Simulation summary

compound; symmetry; method; unit cell volume [Å³]; number of formula units Z
LiTiO(PO4) (lithium titanyl phosphate); P2_1/c; r2SCAN meta-GGA; 352.3; 4